{"formula": "a-Al3NO3", "case": "Cl_N", "xc": "HSE06 hybrid DFT", "remark": "this method failed its lab check in oxides; a learned potential made the glass; the carrier often lies away from the defect", "standard deviation over sites of the transition level above valence band (+2/+1) [eV]": 0.27, "standard deviation over sites of the transition level above valence band (+1/0) [eV]": 0.51, "standard deviation over sites of the transition level above valence band (+2/0) [eV]": 0.30}
{"formula": "amorphous In2O3", "case": "Ag on In's site", "xc": "HSE06 hybrid DFT", "remark": "this method failed its lab check; a learned potential made the glass", "standard deviation over sites of the transition level above valence band (0/-1) [eV]": 0.37}
{"formula": "amorphous GeO2", "case": "interstitial H", "xc": "HSE06 hybrid DFT", "remark": "this method failed its lab check; a learned potential made the glass", "standard deviation over sites of the transition level above valence band (+1/0) [eV]": 0.07, "standard deviation over sites of the transition level above valence band (0/-1) [eV]": 0.20, "standard deviation over sites of the transition level above valence band (+1/-1) [eV]": 0.10}
{"formula": "a-LaAlO3", "case": "electrons trapped by the film itself", "xc": "HSE06 hybrid DFT", "remark": "this method failed its lab check; a learned potential made the glass", "standard deviation over sites of the transition level above valence band (0/-1) [eV]": 0.15, "standard deviation over sites of the transition level above valence band (0/-2) [eV]": 0.13}
{"formula": "a-AlN", "case": "Ag_i", "xc": "HSE06 hybrid DFT", "remark": "this method failed its lab check in oxides; a learned potential made the glass; often metastable", "standard deviation over sites of the transition level above valence band (+2/+1) [eV]": 0.50}
{"formula": "amorphous Ta2O5", "case": "interstitial Zn", "xc": "HSE06 hybrid DFT", "remark": "this method failed its lab check; a learned potential made the glass", "standard deviation over sites of the transition level above valence band (+2/0) [eV]": 0.15}